First-principles data

DFT (r2SCAN) predicts that Lu2Te4O11 in C2/c has a unit cell volume (Z = 4) of 960.8 Å³.